Calculated properties

Q: What does r2SCAN meta-GGA give for Ag3AsCa2O6 (#12)?
A: The mean Bader effective charge QB of Ag is 0.50 e, the mean Bader effective charge QB of Ca is 1.58 e, the mean Bader effective charge QB of As is 2.82 e and the mean Bader effective charge QB of O is -1.25 e.